r²SCAN gives LiTl2InF6 (#225) a cell volume (40 atoms) of 590.8 Å³ and a volume per atom of 14.77 Å³.
r²SCAN predicts that Tl3(SO4)F (#215) has a cell volume (Z = 1) of 174.0 Å³.
r²SCAN gives HfSb2 (#129) a cell volume of 145.3 Å³ and a number of formula units Z of 2.
MACE-MPA-0 (machine-learned potential) predicts that NbZn2 (P6/mmm) has a cell volume (Z = 1) of 45.76 Å³.
r²SCAN predicts that InSn (#221) has a cell volume (Z = 1) of 53.95 Å³.
r2SCAN+rVV10 predicts that PrErH2Cl4 (#187) has a cell volume of 163.0 Å³ and a number of atoms in the cell of 8.
LDA predicts that CrCo2PdN (#123) (remark: doubtful) has a cell volume of 51.51 Å³, a number of formula units Z of 1 and a volume per atom of 10.30 Å³.
r²SCAN predicts that Ta3WRu2 (#74) has a cell volume (Z = 4) of 385.0 Å³ and a volume per atom of 16.04 Å³.
r²SCAN predicts that α-MgSO4 has a cell volume of 264.7 Å³ and a number of formula units Z of 4.
r²SCAN gives Li3InAg2At6 (#157) a cell volume of 490.6 Å³ and a number of atoms in the cell of 12.
TPSS gives Ni3AuIn2 (P6/mmm) a cell volume (Z = 1) of 99.82 Å³.
GGA-PBEsol predicts that Si2VMo2N5 (#160) has a cell volume (hexagonal axes, 30 atoms) of 262.1 Å³.
r²SCAN gives Mg4La4N4SO3 (#8) a cell volume of 559.5 Å³ and a number of atoms in the cell of 32.
GFN1-xTB (tight binding) gives Ga5P2As2Sb (R3m) a cell volume (hexagonal axes) of 729.4 Å³ and a number of formula units Z of 3.
vdW-DF gives CuAgN2C2O2 (#2) a cell volume of 129.2 Å³, a number of formula units Z of 1 and a volume per atom of 16.15 Å³.
r2SCAN+SOC gives Ga2Al2P3Sb (#35) a cell volume of 358.3 Å³ and a number of formula units Z of 2.
GGA-PBEsol predicts that TiGe2TaO6 (#123) has a cell volume (Z = 1) of 121.5 Å³.
HSE predicts that YInSb2O8 (#13) has a cell volume (24 atoms) of 299.3 Å³.
r²SCAN gives RbAlS3 (#9) a cell volume of 559.6 Å³, a number of atoms in the cell of 20 and a volume per atom of 27.98 Å³.
r²SCAN predicts that Cs4KHg3F12 (Im-3m) has a cell volume (Z = 2) of 796.4 Å³.
r2SCAN+SOC predicts that La3CP (Cmcm) has a cell volume of 496.8 Å³ and a number of atoms in the cell of 20.
r2SCAN+rVV10 predicts that CuI (P42/mnm) has a cell volume of 217.1 Å³, a number of atoms in the cell of 8 and a volume per atom of 27.14 Å³.
HSE predicts that Sc2TiN3 (#71) has a cell volume (12 atoms) of 126.0 Å³ and a volume per atom of 10.50 Å³.
GGA-PBEsol gives SrMg2Hg6 (Immm) a cell volume (Z = 2) of 428.9 Å³.
LDA predicts that Ti4C3N (#221) has a cell volume (Z = 1) of 76.11 Å³ and a volume per atom of 9.514 Å³.
r²SCAN gives CsMgH3 (#166) a cell volume (hexagonal axes) of 748.3 Å³, a number of atoms in the cell of 45 and a volume per atom of 16.63 Å³.
GGA-PBEsol gives CoFe (#166) a cell volume (hexagonal axes, Z = 3) of 65.26 Å³.
PET-OMAD-S (machine-learned potential) gives Nb2Zr3N5 (#166) a cell volume (hexagonal axes, 30 atoms) of 337.3 Å³.
PBE+D3(BJ) predicts that CuSbPCl (#156) has a cell volume (Z = 1) of 81.28 Å³.
GGA-PBEsol predicts that rutile TiO2 has a cell volume of 61.98 Å³, a number of formula units Z of 2 and a volume per atom of 10.33 Å³.
PET-OMat-S (machine-learned potential) gives Pt4GeSi (P4mm) a cell volume (6 atoms) of 94.70 Å³ and a volume per atom of 15.78 Å³.
GGA-PBEsol predicts that V2MoO8 (#35) has a cell volume (22 atoms) of 282.4 Å³ and a volume per atom of 12.84 Å³.